Computed values

monoclinic Nb2 O7 Sn2 (C2/m) was studied in LAK (remark: doubtful), where its mean electron effective mass equals 1.29 m_e. Within DFT (r2SCAN), trigonal Li1 Te2 Ti1 (P-3m1) is found to have a field gradient's asymmetry (Te) of 0.00. Within DFT (r2SCAN), trigonal Ba1 O6 Pd1 Sb1 (P312) is found to have a volume of 16 Å³/atom. Within MACE-MPA-0 (machine-learned potential), rhombohedral Br2 Cs1 I1 (11-20) (R-3m) (film thickness 16.1 Å) is found to have a surface energy of 0.1 J/m2. Within r2SCAN+rVV10, P42/mnm MgF2(100) covered by Im-3m Fe(110) (remark: this method failed a lab check: work of separation) is found to have a work of separation of 0.605 J/m². Within r2SCAN+SOC, p-type transport in delafossite CuTaN2 (remark: The undoped crystal's own electrons and holes change the coefficient by 10 μV/K or more up to 10¹⁸ per cm³ at 600 K and up to 10¹⁹ at 900 K, and the second set's often at heavier doping and lower temperature too. Those values hang on the gap, and on giving electrons and holes the same relaxation time. r2SCAN usually makes a gap too narrow. HSE06 gives these bands a gap of 1.45 eV) is found to have a highest power factor over relaxation time (with a coefficient of at least 100 microvolt per K, 300 K) of 24 ×10¹⁰ W/(m K² s). Within Boltzmann equation in r2SCAN, wurtzite ZnO (P63mc) is found to have a share of the lattice thermal conductivity that is tunnelling between modes at 300 K by the Boltzmann equation in r2SCAN of 0.19 %, a ratio of the best direction's lattice thermal conductivity to the worst's at 300 K by the Boltzmann equation in r2SCAN of 1.14, a lattice thermal conductivity in its worst direction at 300 K by the Boltzmann equation in r2SCAN of 46.57 W/(m K), a mean width of the phonons, as a share of their frequency, at 300 K by the Boltzmann equation in r2SCAN of 0.77 % and a mean lattice thermal conductivity in r2SCAN at 300 K of 48.8 W/(m K). When it is measured, the thermal conductivity is 60 W/(m K) (wurtzite, 300 K). Within DFT (r2SCAN), AmSeS (P21/c) is found to have a sizes of spin moments (with spin-orbit coupling, Am) of 5.83 μB, a sizes of spin moments (with spin-orbit coupling, S) of 0.12 μB and a net spin moment (with spin-orbit coupling) of 5.99 μB per formula unit. Within DFT (r2SCAN), orthorhombic Al4 Hf1 La1 Ni2 (Amm2) is found to have a unscreened plasma energy of free electrons of 3.10 eV, a least unscreened plasma energy over polarisations of 2.02 eV, a lowest plasmon of 14.79 eV, a plasmonic quality −ε1/ε2 at 633 nm of 0.03, a sunlight absorbed by an opaque piece of 44 % and a daylight through a 10 nm film of 22 %. N_i in monoclinic N3 Sr2 Ta1 (C2/c) was studied in hybrid DFT (HSE06) (remark: further charges may be stable), where its transition level above valence band (+3/+1) equals 0.31 eV, its transition level below conduction band (+3/+1) equals 3.20 eV, its transition level above valence band (+1/0) equals 0.98 eV, its transition level below conduction band (+1/0) equals 2.53 eV, its transition level above valence band (0/-1) equals 2.25 eV and its transition level below conduction band (0/-1) equals 1.27 eV. trigonal K1 Mn1 O6 Te1 (P312) was studied in r2SCAN shifted to the HSE06 gap, where its refractive index at long wavelengths equals 2.39, its electronic permittivity equals 5.70, its refractive index at 589 nm equals 2.25, its birefringence at long wavelengths equals 0.732, its birefringence at 589 nm equals 0.583 and its onset of direct absorption at 1 per μm equals 1.21 eV. Fr2WOCl5 (I4mm) (at 2 GPa) was studied in hybrid DFT (HSE06), where its calculated band gap equals 0.0 eV. Within hybrid DFT (HSE06), a random alloy of Al3.467Y0.533C3 (R-3m) (remark: The cell didn't keep the structure that is given, since its atoms moved up to 1.5 Å from their sites, so its values are those of a distorted form) is found to have a calculated band gap of 2.0 eV. cubic Ag3 F12 K1 Na4 (Im-3) was studied in DFT (r2SCAN), where its mean field temperature equals 1.2 K, its Curie Weiss temperature equals 1.2 K and its magnon bandwidth equals 1.4 meV. N on Se's site in Sr2GeSe4 (Ama2) (site 4b at 0.25 0.08 0.81, in the growth that favours it most) was studied in r2SCAN+rVV10 with HSE06 band edges, where its formation energy with Fermi level at valence band top (charge +2) equals 2.85 eV, its formation energy with Fermi level at valence band top (charge +1) equals 3.00 eV, its formation energy with Fermi level at valence band top (charge 0) equals 3.32 eV and its formation energy with Fermi level at valence band top (charge -1) equals 4.17 eV. Within DFT (PBEsol), orthorhombic As2 In4 N1 P1 (Amm2) is found to have a bulk modulus of 68 GPa. Within DFT (r2SCAN), rhombohedral Ag1 Al2 Y1 (R-3m) is found to have a wavelength (dip in reflectance) of 600 nm and a reflectance (dip in reflectance) of 51 %. orthorhombic Al2 Sc1 Zr1 (Pmma) was studied in DFT (r2SCAN), where its unscreened plasma energy of free electrons equals 3.58 eV, its least unscreened plasma energy over polarisations equals 3.33 eV, its lowest plasmon equals 15.48 eV, its plasmonic quality −ε1/ε2 at 633 nm equals 0.02, its sunlight absorbed by an opaque piece equals 44 % and its daylight through a 10 nm film equals 24 %. Within r2SCAN+rVV10, monoclinic In1 Sb1 Se1 (Pm) (temperature: 600 K) is found to have a frequency below which heat is carried in 100 nm grains (50%) of 36 cm-1 and a frequency below which heat is carried in 100 nm grains (90%) of 73 cm-1. Within DFT (r2SCAN), Sr2Ti6O13 (C2/m) is found to have a net magnetic moment of 0.0 μB/atom. SrIn2As2 (P63/mmc) was studied in rVV10, where its elastic constant C33 equals 79.3 GPa, its elastic constant C44 equals 24.4 GPa and its elastic constant C66 equals 28.7 GPa. triclinic C16H10ZnN4O2 (P-1) ([100] axis strained uniaxially by -1.2%) was studied in vdW-DF, where its calculated smallest direct gap equals 2.582 eV. The Mössbauer signal from 119Sn nuclei in trigonal Au3 Sn2 (P-3m1) was studied in DFT (r2SCAN), where its isomer shift against CaSnO3 or SnO2 (Sn) equals 2.45 mm/s, its quadrupole splitting (Sn) equals -0.79 mm/s, its field gradient Vzz (Sn) equals 9.47 ×10²¹ V/m² and its field gradient's asymmetry (Sn) equals 0.00. Within LAK, the (010) surface of SrTlO2Br (P21/m) (8.7 Å film) is found to have a surface electron affinity of 3.3 eV.